Crystal  Space group  Method  Result
Ni2Pd9Zn  P4/mmm  r2SCAN meta-GGA  mean Bader basin volume (Ni) 11.1 Å³; mean Bader basin volume (Pd) 15.2 Å³; mean Bader basin volume (Zn) 11.1 Å³
Ca2GaOY  P4/mmm  r2SCAN meta-GGA  mean Bader basin volume (Ca) 14.2 Å³; mean Bader basin volume (Y) 18.6 Å³; mean Bader basin volume (Ga) 44.1 Å³; mean Bader basin volume (O) 14.3 Å³
Al2PdRu  Fm-3m  r2SCAN meta-GGA  mean Bader basin volume (Ru) 22.8 Å³; mean Bader basin volume (Pd) 20.5 Å³; mean Bader basin volume (Al) 5.4 Å³
K3MoO8V2  P-3m1  r²SCAN+U  mean Bader basin volume (K) 18.5 Å³; mean Bader basin volume (V) 7.5 Å³; mean Bader basin volume (Mo) 12.1 Å³; mean Bader basin volume (O) 16.1 Å³
CeFI2  P63/mmc  r²SCAN+rVV10  mean Bader basin volume (Ce) 19.4 Å³; mean Bader basin volume (I) 45.1 Å³; mean Bader basin volume (F) 12.2 Å³
ErO2Rb  R-3m  r2SCAN meta-GGA  mean Bader basin volume (Rb) 22.4 Å³; mean Bader basin volume (Er) 13.1 Å³; mean Bader basin volume (O) 15.4 Å³
ternary skutterudite Ge3Rh2Se3  R-3  r2SCAN meta-GGA  mean Bader basin volume (Rh) 17.9 Å³; mean Bader basin volume (Ge) 17.1 Å³; mean Bader basin volume (Se) 23.4 Å³
C7H3Br2NO5  P21/c  r²SCAN+rVV10  mean Bader basin volume (C) 8.4 Å³; mean Bader basin volume (H) 2.8 Å³; mean Bader basin volume (O) 15.6 Å³; mean Bader basin volume (N) 6.8 Å³; mean Bader basin volume (Br) 34.7 Å³
CoPd5Ti6  C2/m  r2SCAN meta-GGA  mean Bader basin volume (Ti) 10.6 Å³; mean Bader basin volume (Co) 17.2 Å³; mean Bader basin volume (Pd) 20.4 Å³
IrNi3Y3  Cmcm  r2SCAN meta-GGA  mean Bader basin volume (Y) 16.0 Å³; mean Bader basin volume (Ni) 18.8 Å³; mean Bader basin volume (Ir) 25.9 Å³
Mg23Th6  Fm-3m  r2SCAN meta-GGA  mean Bader basin volume (Th) 39.0 Å³; mean Bader basin volume (Mg) 21.6 Å³
Tl7SbSe6  R3  r²SCAN+rVV10  mean Bader basin volume (Tl) 30.4 Å³; mean Bader basin volume (Sb) 24.3 Å³; mean Bader basin volume (Se) 32.9 Å³
BiO4Zr  Cmmm  r2SCAN meta-GGA  mean Bader basin volume (Bi) 15.0 Å³; mean Bader basin volume (Zr) 10.6 Å³; mean Bader basin volume (O) 14.7 Å³
CdCu2Se2SiTe2  Fmm2  r²SCAN+rVV10  mean Bader basin volume (Cu) 16.0 Å³; mean Bader basin volume (Cd) 22.4 Å³; mean Bader basin volume (Si) 13.1 Å³; mean Bader basin volume (Te) 35.4 Å³; mean Bader basin volume (Se) 29.8 Å³
Cl5KTc  P-1  r²SCAN+rVV10  mean Bader basin volume (K) 21.2 Å³; mean Bader basin volume (Tc) 12.5 Å³; mean Bader basin volume (Cl) 28.6 Å³
AuHf2Pt9  P4/mmm  r2SCAN meta-GGA  mean Bader basin volume (Hf) 11.2 Å³; mean Bader basin volume (Pt) 17.0 Å³; mean Bader basin volume (Au) 16.3 Å³